crystal	symmetry	functional	remark	result
CdZnGeO4	I212121	DFT-r2SCAN	-	unit cell volume 366.2 Å³; number of formula units Z 4; volume per atom 13.08 Å³
Mo2VCr2N5	R3m	MACE-MPA-0 (machine-learned potential)	doubtful: it relaxed to a cell whose proportions differ from the given one's by over 8%	unit cell volume (hexagonal axes, Z = 3) 280.7 Å³
Ti6Sn2O	P-3m1	MACE-MPA-0 (machine-learned potential)	-	unit cell volume 145.7 Å³; number of atoms in the cell 9; volume per atom 16.19 Å³
TaC (tantalum carbide)	P63/mmc	r2SCAN+rVV10	-	unit cell volume (4 atoms) 46.56 Å³
ZnSiO3 (zinc metasilicate)	C2/m	DFT-PBEsol	-	unit cell volume (Z = 4) 184.5 Å³
Rb2AgInCl6 double perovskite	-	PET-OMat-S (machine-learned potential)	-	unit cell volume (Z = 4) 1175 Å³
BiSbSTe2	R3m	PBEsol+D3(BJ)	-	unit cell volume (hexagonal axes, 15 atoms) 418.2 Å³
Zr6OsCl15	Im-3m	r2SCAN+rVV10	-	unit cell volume (44 atoms) 1094 Å³; volume per atom 24.86 Å³
MgLu2Ga	Fm-3m	vdW-DF-cx	-	unit cell volume 350.6 Å³; number of formula units Z 4
NaVN2	Cmce	DFT-r2SCAN	-	unit cell volume (32 atoms) 465.0 Å³
ZrFe4P2	P42/mnm	DFT-r2SCAN	-	unit cell volume (Z = 2) 179.8 Å³
Pb2Sn2Te2SSe	Cm	DFT-r2SCAN	-	unit cell volume 494.2 Å³; number of formula units Z 2
wurtzite gallium antimonide	-	r2SCAN+rVV10	-	unit cell volume (4 atoms) 113.6 Å³
Cr7N	I4/mmm	DFT-r2SCAN	-	unit cell volume (16 atoms) 193.1 Å³; volume per atom 12.07 Å³
Sb5AlN3As3	P3m1	DFT-r2SCAN	-	unit cell volume (Z = 1) 257.7 Å³
Mg5CdS2Se2Te2	P1	PET-OMAD-S (machine-learned potential)	-	unit cell volume (Z = 1) 327.4 Å³
β1-trinickel silicide	-	DFT-PBE	-	unit cell volume (4 atoms) 43.12 Å³; volume per atom 10.78 Å³
InSbSeTe2	R3m	rev-vdW-DF2	-	unit cell volume (hexagonal axes) 452.1 Å³; number of atoms in the cell 15; volume per atom 30.14 Å³
InAl2GaTeSe3	Cm	HSE06+D3(BJ)	-	unit cell volume 420.2 Å³; number of atoms in the cell 16
LaTe2 (lanthanum ditelluride)	Pnma	DFT-PBE	-	unit cell volume (Z = 4) 389.4 Å³; volume per atom 32.45 Å³
PbCu2O2	C2/c	r2SCAN+rVV10	-	unit cell volume 293.8 Å³; number of atoms in the cell 20
Ba3CaMg4P4H4	I4mm	PET-OMat-S (machine-learned potential)	-	unit cell volume (32 atoms) 682.2 Å³
Li3YSb2	P-3m1	WC	-	unit cell volume 124.5 Å³; number of formula units Z 1
Hf3OS5	P21/m	r2SCAN+rVV10	-	unit cell volume 374.6 Å³; number of formula units Z 2